Calculated properties

## VCr2 (space group Fd-3m)
revTPSS results
density of states within about 0.4 eV of the Fermi level: 1.206 states/eV per atom

## monoclinic Ca4TeSIBr (space group P2/m)
GGA-PBEsol results
density of states within about 0.4 eV of the Fermi level: 0.480 states/eV per atom
shear modulus (Hill average): 19.94 GPa
Young's modulus (Hill average): 50.28 GPa
highest zone-centre vibration of the computed cell: 259.6 cm⁻¹
energy of mixing from Ca4TeSI2 and Ca4TeSBr2 in the P2/m structure: 21.46 meV/atom
Poisson's ratio (Hill average): 0.261

## tetragonal CrPt6In (space group P4/mmm)
r2SCAN+rVV10 results
density of states within about 0.4 eV of the Fermi level: 0.883 states/eV per atom
spin polarisation near the Fermi level: 38.32 %
largest spin moment on one atom: 3.087 μB

## trigonal YLu (space group P-3m1), 4 + 4 superlattice
r²SCAN results
density of states within about 0.4 eV of the Fermi level: 1.564 states/eV per atom

## VZnCd2 (space group P4/mmm)
r²SCAN results
density of states within about 0.4 eV of the Fermi level: 0.654 states/eV per atom

## InSb-IV (space group Cmcm)
vdW-DF2 results
density of states within about 0.4 eV of the Fermi level: 0.370 states/eV per atom

## orthorhombic Nb5Ge (space group Cmmm), neutral Va_Nb (site 2 of 3), 24-atom cell
GGA-PBEsol results
density of states within about 0.4 eV of the Fermi level: 0.924 states/eV per atom

## VCo4Ga3 (space group Cmcm)
r²SCAN results
density of states within about 0.4 eV of the Fermi level: 0.485 states/eV per atom
spin polarisation near the Fermi level: 42.83 %
largest spin moment on one atom: 0.771 μB
energy relative to the I4/mmm order: 23.77 meV/atom

## Nb3Mo2Cu (space group Cmmm)
r²SCAN results
density of states within about 0.4 eV of the Fermi level: 0.750 states/eV per atom

## tetragonal TiPd3 (space group I4/mmm), Cu_Pd (site 2 of 2), 1 in 24
HSE06 results
density of states within about 0.4 eV of the Fermi level: 0.328 states/eV per atom

## monoclinic Pd2AsSe (space group P2_1/c), neutral Va_As, 32-atom cell
HSE12s results
density of states within about 0.4 eV of the Fermi level: 0.350 states/eV per atom

## orthorhombic BiAsSe (space group Pnma)
r²SCAN results
density of states within about 0.4 eV of the Fermi level: 0.078 states/eV per atom